Computed values

ferroelectric LiNbO$_{3}$; Boltzmann equation in r²SCAN; coherence fraction κ$_{C}$/(κ$_{P}$ + κ$_{C}$) at room temperature from r2SCAN BTE calculations 10.13 %; r2SCAN anisotropy ratio (max/min) of the lattice thermal conductivity κ$_{L}$ at room temperature 1.34; lowest directional κ$_{L}$ at room temperature (r2SCAN) 4.12 W/(m·K); r2SCAN average phonon linewidth-to-frequency ratio at room temperature 3.0 %; directionally averaged lattice thermal conductivity κ$_{L}$ at room temperature from the r2SCAN phonon BTE 4.59 W/(m·K); vs experimental value: thermal conductivity = 4.18 W/(m K)
LiMoO$_{2}$ (space group F$\bar{4}$3m); Boltzmann equation in r²SCAN; coherence fraction κ$_{C}$/(κ$_{P}$ + κ$_{C}$) at room temperature from r2SCAN BTE calculations 2.96 %; highest-to-lowest directional ratio of lattice thermal conductivity κ$_{l}$ at room temperature obtained by solving the BTE with r2SCAN force constants 1.00; κ$_{lat}$ along the lowest-conductivity axis (T = 300 K, BTE, r²SCAN) 12.73 W/(m·K); mean relative phonon linewidth at room temperature (BTE, r2SCAN) 1.89 %; directionally averaged lattice thermal conductivity κ$_{L}$ at room temperature from the r2SCAN phonon BTE 12.73 W/(m·K)
CuIn5Se8 (space group P-42m); Boltzmann equation in r²SCAN; coherence fraction κ$_{C}$/(κ$_{P}$ + κ$_{C}$) at room temperature from r2SCAN BTE calculations 2.99 %; highest-to-lowest directional ratio of lattice thermal conductivity κ$_{l}$ at room temperature obtained by solving the BTE with r2SCAN force constants 1.14; κ$_{lat}$ along the lowest-conductivity axis (T = 300 K, BTE, r²SCAN) 3.26 W/(m·K); mean relative phonon linewidth at room temperature (BTE, r2SCAN) 1.40 %; r2SCAN direction-averaged lattice thermal conductivity κ$_{L}$ at room temperature 3.56 W/(m·K)
Rb$_{2}$ZrTe$_{3}$ (space group P2$_{1}$/c); Boltzmann equation in r²SCAN+rVV10; coherence fraction κ$_{C}$/(κ$_{P}$ + κ$_{C}$) at room temperature from r2SCAN BTE calculations 35.15 %; highest-to-lowest directional ratio of lattice thermal conductivity κ$_{l}$ at room temperature obtained by solving the BTE with r2SCAN force constants 2.52; κ$_{lat}$ along the lowest-conductivity axis (T = 300 K, BTE, r²SCAN) 0.24 W/(m·K); mean relative phonon linewidth at room temperature (BTE, r2SCAN) 6.27 %; directionally averaged lattice thermal conductivity κ$_{L}$ at room temperature from the r2SCAN phonon BTE 0.38 W/(m·K)
Mg$_{2}$CdZn$_{2}$Se$_{5}$ (space group Imm2); Boltzmann equation in r²SCAN+rVV10; coherence fraction κ$_{C}$/(κ$_{P}$ + κ$_{C}$) at room temperature from r2SCAN BTE calculations 2.17 %; highest-to-lowest directional ratio of lattice thermal conductivity κ$_{l}$ at room temperature obtained by solving the BTE with r2SCAN force constants 1.63; κ$_{lat}$ along the lowest-conductivity axis (T = 300 K, BTE, r²SCAN) 4.89 W/(m·K); mean relative phonon linewidth at room temperature (BTE, r2SCAN) 1.15 %; average lattice thermal conductivity at room temperature (r2SCAN+rVV10) 6.5 W/(m·K)
rhombohedral C60 polymer (C) (space group R$\bar{3}$m); Boltzmann equation in r²SCAN+rVV10; coherence fraction κ$_{C}$/(κ$_{P}$ + κ$_{C}$) at room temperature from r2SCAN BTE calculations 0.20 %; mean relative phonon linewidth at room temperature (BTE, r2SCAN) 0.13 %; average lattice thermal conductivity at room temperature (r2SCAN+rVV10) 143.4 W/(m·K); vs experimental value: C (diamond, Fd-3m): thermal conductivity = 2000 W/(m K)
Cd$_{2}$Ta$_{2}$O$_{7}$ (space group Fd$\bar{3}$m); Boltzmann equation in r²SCAN; coherence fraction κ$_{C}$/(κ$_{P}$ + κ$_{C}$) at room temperature from r2SCAN BTE calculations 40.77 %; highest-to-lowest directional ratio of lattice thermal conductivity κ$_{l}$ at room temperature obtained by solving the BTE with r2SCAN force constants 1.00; κ$_{lat}$ along the lowest-conductivity axis (T = 300 K, BTE, r²SCAN) 2.14 W/(m·K); mean relative phonon linewidth at room temperature (BTE, r2SCAN) 5.82 %; r2SCAN direction-averaged lattice thermal conductivity κ$_{L}$ at room temperature 2.14 W/(m·K)
GaAlAsP (space group R3m); Boltzmann equation in r²SCAN; coherence fraction κ$_{C}$/(κ$_{P}$ + κ$_{C}$) at room temperature from r2SCAN BTE calculations 0.00 %; highest-to-lowest directional ratio of lattice thermal conductivity κ$_{l}$ at room temperature obtained by solving the BTE with r2SCAN force constants 1.14; κ$_{lat}$ along the lowest-conductivity axis (T = 300 K, BTE, r²SCAN) 45.46 W/(m·K); mean relative phonon linewidth at room temperature (BTE, r2SCAN) 0.50 %; r2SCAN direction-averaged lattice thermal conductivity κ$_{L}$ at room temperature 49.7 W/(m·K)